DFT results

* intermetallic ZrMn₃ (space group R3̄m): r²SCAN 4d-projected local density of states at the Fermi level per eV per zirconium atom 0.72, 3d-projected local density of states at the Fermi level per eV per manganese atom 0.48
* intermetallic HfNiPt₆ (space group P4/mmm): r²SCAN hafnium 5d occupation number per atom 2.9, mean energy of the filled hafnium 5d states measured from the Fermi level -3.87 eV, nickel 3d occupation number per atom 8.6, mean energy of the filled nickel 3d states measured from the Fermi level -2.23 eV, platinum 5d occupation number per atom 9.0, mean energy of the filled platinum 5d states measured from the Fermi level -3.56 eV
* ZrGe₂F₈ (space group C2/m), n-type carriers: HSE06 with spin–orbit coupling 300 K Seebeck coefficient when doped to 1e+18 carriers per cubic centimeter -689 μV/K, 300 K Seebeck coefficient when doped to 1e+19 carriers per cubic centimeter -491 μV/K, 300 K Seebeck coefficient when doped to 1e+20 carriers per cubic centimeter -293 μV/K, 300 K Seebeck coefficient when doped to 1e+21 carriers per cubic centimeter -102 μV/K
* intermetallic Ta₃Mo₂ (space group I4/mmm): r²SCAN electron-phonon resistivity at 300 K 10.0 micro-ohm cm
* Ge₃C (space group P6₃mc): HISS lowest zone-center optical phonon frequency (negative if imaginary) 61.85 cm⁻¹
* cesium yttrium actinium oxide (Cs₃YAc₂O₆) (space group C2/m): r²SCAN first-neighbor distance r(Y–O) 2.35 Å, first-neighbor distance r(Ac–O) 2.55 Å, first-neighbor distance r(Cs–O) 3.08 Å
* intermetallic V₂Fe (space group P3̄m1), under 7.5 GPa pressure: r2SCAN-L volume 11.7 Å³ per atom
* intermetallic Ca₂Rh₃Ni (space group R3̄m): MGGAC density of states N(E) averaged over approximately E_F ± 0.2 eV 0.747 states/eV per atom